Computed values

We ran rev-vdW-DF2 on CuPb₇I₁₆ in C2/m and found that its cell volume V (48 atoms) is 1976 Å³.

When CuO in P42/mmc is calculated with LDA, the cell volume V (4 atoms) is 41.98 Å³ and the volume per atom is 10.50 Å³.

When B1 potassium iodide is calculated with r²SCAN+rVV10, the cell volume V is 343.8 Å³, the number of atoms in the cell is 8 and the volume per atom is 42.98 Å³.

When SnLi₂GeSeS₃ in Cm is calculated with GGA-PBEsol, the cell volume V is 338.9 Å³, the number of atoms in the cell is 16 and the volume per atom is 21.18 Å³.

When In3As2Sb in P-3m1 is calculated with PET-OMat-S (machine-learned potential), the cell volume V is 152.7 Å³ and the number of atoms in the cell is 6.

We ran PET-OMAD-S (machine-learned potential) on YAl₂ (yttrium dialuminide) in I4₁/amd and found that its cell volume V (12 atoms) is 237.2 Å³ and its volume per atom is 19.77 Å³.

We ran r²SCAN on ScCr5 in C2/m and found that its cell volume V is 152.3 Å³, its number of formula units Z is 2 and its volume per atom is 12.69 Å³.

When Cu₂SiTe₂S in Imm2 is calculated with r²SCAN, the cell volume V is 273.8 Å³ and the number of formula units Z is 2.

When Bi₂Nb₃N in I4/mmm is calculated with r²SCAN, the cell volume V is 250.4 Å³ and the number of formula units Z is 2.

We ran GGA-PBE on CuNiB in Fdd2 and found that its cell volume V is 481.9 Å³ and its number of formula units Z is 16.

When LaVO₃ (lanthanum vanadite) in Pm-3m is calculated with TPSS (remark: not the ground state; doubtful), the cell volume V (5 atoms) is 59.60 Å³.

When monoclinic indium niobate is calculated with r²SCANh, the cell volume V (12 atoms) is 143.8 Å³.

We ran SevenNet-l3i5+D3(BJ) (machine-learned potential) on Bi2InSbS2Te4 in Pm and found that its cell volume V (10 atoms) is 289.5 Å³.

We ran PET-MAD-S 1.6 (machine-learned potential) on GaInAsSb in P3m1 and found that its cell volume V is 115.2 Å³, its number of formula units Z is 1 and its volume per atom is 28.80 Å³.

When ZnAu₄Mg₅ in P4/mmm is calculated with r²SCAN, the cell volume V is 174.6 Å³ and the number of formula units Z is 1.

When ZnMg₂CdO₄ in Amm2 is calculated with GGA-PBEsol, the cell volume V is 215.7 Å³ and the number of formula units Z is 2.

We ran SCAN on ZrAl₂PbO₆ in P4/mmm and found that its cell volume V (Z = 1) is 101.3 Å³ and its volume per atom is 10.13 Å³.

We ran r²SCAN+D3 on antifluorite lithium telluride in Fm-3m and found that its cell volume V is 267.2 Å³, its number of formula units Z is 4 and its volume per atom is 22.27 Å³.

When 1T-hafnium diselenide in P-3m1 is calculated with r²SCAN+rVV10, the cell volume V (Z = 1) is 75.63 Å³ and the volume per atom is 25.21 Å³.

We ran SevenNet-l3i5 (machine-learned potential) on rock-salt CsCl in Fm-3m and found that its cell volume V (Z = 4) is 359.3 Å³.

We ran PET-OMat-S (machine-learned potential) on ZnPbSSe in Pmm2 and found that its cell volume V is 107.0 Å³ and its number of formula units Z is 1.

We ran GGA-PBE on YNaTe₄O₁₀ in P4₂/nbc and found that its cell volume V is 1134 Å³ and its number of formula units Z is 4.

We ran GGA-PBEsol on PbFCl-type BaFI and found that its cell volume V (6 atoms) is 166.5 Å³ and its volume per atom is 27.74 Å³.

When AlAuCdS₄ in R3m is calculated with GGA-PBE, the cell volume V (hexagonal axes, 21 atoms) is 463.4 Å³.